{"formula": "Au2Cs3I7", "sg": "I4/mmm", "xc": "r²SCAN+rVV10", "electronic density of states at the Fermi level N(E_F) [per eV per atom]": 0.14}
{"formula": "Br6InSb", "sg": "C2", "xc": "r²SCAN+rVV10", "heat of formation [eV/atom]": -0.82}
{"formula": "SrNb2O3(PO4)2", "sg": "R-3m", "case": "holes", "xc": "HSE06 + SOC", "(PF/τ)_max (300 K) [×10¹⁰ W/(m K² s)]": 25, "(PF/τ)_max (600 K) [×10¹⁰ W/(m K² s)]": 25, "(PF/τ)_max (900 K) [×10¹⁰ W/(m K² s)]": 26}
{"formula": "FeKO3", "sg": "Pm-3m", "xc": "r2SCAN", "remark": "doubtful", "cell volume per atom [Å³ per atom]": 11.2}
{"formula": "wurtzite zinc oxide", "case": "Sn–Sn complex (Sn_Zn–Sn_Zn)", "xc": "HSE06", "E_b ((Sn_Zn–Sn_Zn)^{+2} from Sn_Zn^{+1} + Sn_Zn^{+1}, energy cost of separating the pair) [eV]": 0.14}
{"formula": "O8Sr3Ta2", "sg": "R-3m", "xc": "r2SCAN", "electric field gradient V_zz at Ta [×10²¹ V/m²]": 0.83, "η of the EFG at Ta": 0.00, "modulus of the tantalum nuclear quadrupole coupling e²Qq/h [MHz]": 63.7, "highest-frequency Ta NQR line [MHz]": 13.6}
{"formula": "AgPt2S3", "sg": "P-3m1", "xc": "r2SCAN", "mean Bader atomic volume of silver [Å3]": 19.1, "mean Bader atomic volume of platinum [Å3]": 17.5, "mean Bader atomic volume of sulfur [Å3]": 19.4}
{"formula": "zircon-type hafnium silicate", "case": "Ti–B complex (Ti_Hf–B_Si)", "xc": "HSE06", "E(0/-1) - E_VBM [eV]": 1.16, "E_CBM - E(0/-1) [eV]": 6.08, "E(-1/-2) - E_VBM [eV]": 4.33, "E_CBM - E(-1/-2) [eV]": 2.91, "E(-2/-3) - E_VBM [eV]": 6.48, "E_CBM - E(-2/-3) [eV]": 0.76}